CaPtH2 (R-3m) | r2SCAN | cell volume (hexagonal axes, 12 atoms): 172.4 Å³
GeTaSe4 (Cmc21) | r²SCAN+rVV10 | cell volume: 549.4 Å³ | number of atoms in the cell: 24
lithium gallium disulfide (LiGaS2) (P3m1) | PBEsol | cell volume: 80.00 Å³ | number of atoms in the cell: 4
GeSiCSn (P3m1) | PET-OMAD-S (machine-learned potential) | cell volume: 73.25 Å³ | number of atoms in the cell: 4
LaPd2SnP (P4/nmm) | r2SCAN | cell volume: 200.2 Å³ | number of formula units Z: 2
V7Mo2 (C2/m) | r2SCAN | cell volume (18 atoms): 247.6 Å³
Ta6O (C2/m) | r2SCAN | cell volume (14 atoms): 228.1 Å³
InGaAlSb3 (Imm2) | LDA | cell volume: 363.0 Å³ | number of formula units Z: 2
HfNbC2 (R-3m) | r2SCAN | cell volume (hexagonal axes, 12 atoms): 141.8 Å³ | volume per atom: 11.82 Å³
Ba5SrTa36O96 (C2) | r2SCAN | cell volume (Z = 2): 3613 Å³
rhombohedral Sb (R-3m) | PBE | cell volume (hexagonal axes, 6 atoms): 194.6 Å³
AlZrTe (P4/nmm) | r²SCAN+rVV10 | cell volume: 133.4 Å³ | number of formula units Z: 2
TiMoCu (P4/nmm) | r2SCAN | cell volume: 86.83 Å³ | number of atoms in the cell: 6 | volume per atom: 14.47 Å³
Ca3AsCl3 (I4132) | r2SCAN | cell volume: 1548 Å³ | number of formula units Z: 8 | volume per atom: 27.65 Å³
germanium (Ge) (C2/m) | PBEsol | cell volume (16 atoms): 382.6 Å³
Ba2CeSnO6 (C2/m) | r2SCAN | cell volume (20 atoms): 313.6 Å³